Calculated properties

- delafossite copper scandium oxide [R$\bar{3}$m], temperature: 600, bands: hse06, doping: 21: r2SCAN's bands fitted to HSE06's (with spin-orbit coupling) band gap (+) or band overlap (−) of the band structure used, in HSE06 with SOC 3.58 eV
- trigonal Sr$_{5}$Bi$_{2}$Te$_{2}$S$_{6}$ [P$\bar{3}$m1], temperature: 600, bands: hse06, doping: 19: r2SCAN's bands fitted to HSE06's (with spin-orbit coupling) band gap (+) or band overlap (−) of the band structure used, in HSE06 with SOC 0.80 eV